r²SCAN+rVV10 gives AgHI2 (space group Pccm, no. 49) an electron mass within layers of 0.31 m_e, an electron density of states mass of 0.29 m_e, an effective density of conduction states at 300 K of 3.9e+18 per cm³, a distance to the next conduction band of 0.30 eV, a hole mass of 1.0 m_e and a hole mass within layers of 0.97 m_e.

r2SCAN predicts that NiMoWP3 (space group C2/m, no. 12) has a resistivity times mean free path along worst axis of 29.7 ×10⁻¹⁶ Ω m².

r2SCAN gives Ga2TiCd (space group P4/mmm, no. 123) a formation energy of -0.2 eV per atom.

r2SCAN predicts that W2La2N5H (space group Amm2, no. 38) has a nearest neighbours (W–N) of 1.90 Å, a nearest neighbours (W–H) of 2.02 Å, a nearest neighbours (La–H) of 2.59 Å and a nearest neighbours (La–N) of 2.66 Å.

HSE06 predicts that Bi2Sr2Ba2S (space group I4/mmm, no. 139) has a computed band gap of 1.1 eV.

PBEsol gives AuCa2O2Br (space group R-3m, no. 166) a shear modulus (Hill average) of 22.65 GPa, a Young's modulus (Hill average) of 60.63 GPa, an elastic constant C11 of 99.02 GPa, an elastic constant C12 of 51.04 GPa and an elastic constant C13 of 37.64 GPa.

r²SCAN with spin–orbit coupling predicts that Ag3AsO4 (space group R3c) (remark: The undoped crystal's own electrons and holes change the coefficient by 10 μV/K or more up to 10¹⁸ per cm³ at 300 K, up to 10²⁰ at 600 K and up to 10²⁰ at 900 K, and the second set's often at heavier doping and lower temperature too. Those values, of which some even have their sign reversed, hang on the gap, and on giving electrons and holes the same relaxation time. r2SCAN usually makes a gap too narrow. HSE06 gives these bands a gap of 1.40 eV) has a undoped Seebeck coefficient (300 K) of -414 μV/K, a undoped Seebeck coefficient (600 K) of -252 μV/K and a undoped Seebeck coefficient (900 K) of -198 μV/K.

r2SCAN predicts that AmRb4O4 (space group C2/m, no. 12) has a magnetic moment of 0.6 μB per atom.

r²SCAN+rVV10 predicts that EuAtCl (space group Pnma, no. 62) has a magnetisation of 0.87 T.

r2SCAN predicts that Zr6Os7Ga16 (space group Fm-3m) has an interband ε2 (0.5 eV) of 106, an interband ε2 (0.75 eV) of 81, an interband ε2 (1 eV) of 41, an interband ε2 (1.25 eV) of 31, an interband ε2 (1.5 eV) of 28 and an interband ε2 (2 eV) of 19.

r2SCAN predicts that CuKRb2Cs2Sb2 (space group R-3m, no. 166) (ε_biax = +1% in the (10-10) plane) has a volume of 42 Å³ per atom.

r2SCAN predicts that GaInBa2O5 (space group Imma, no. 74) has a rms displacement along one axis at 298 K (Ba) of 0.085 Å, a rms displacement along one axis at 298 K (In) of 0.070 Å, a rms displacement along one axis at 298 K (Ga) of 0.068 Å and a rms displacement along one axis at 298 K (O) of 0.106 Å.

r²SCAN with HSE06 band edges predicts that the In_{Sn} defect in SnGa4O7 (space group Pmn2_1, no. 31) (at the defect's most favorable μ limit) has a formation energy with Fermi level in mid gap of 1.19 eV.

r²SCAN+U shifted to the HSE06 gap predicts that Mn3MgCuO8 (space group Cm, no. 8) has a refractive index at long wavelengths of 2.25, an electronic permittivity of 5.04, a refractive index at 589 nm of 2.36, a birefringence at long wavelengths of 0.091, a birefringence at 589 nm of 0.079 and an onset of direct absorption at 1 per μm of 2.77 eV.

r2SCAN gives Li2CuHgCl6 (space group P1) an electron effective mass of 17.00 electron masses.

RPBE gives the (001) surface of AuPt4Pd (space group C2/m, no. 12) an adsorption energy of C by RPBE of 4.40 eV, an adsorption energy of CH3 by RPBE of 0.96 eV and an adsorption energy of C less that of CH3 by RPBE of 3.44 eV.